DFT results

## AlB3N4 (Cm, no. 8)
PBE+D3(BJ) results
energy of mixing from BN and AlN in the P63mc structure: 281.5 meV/atom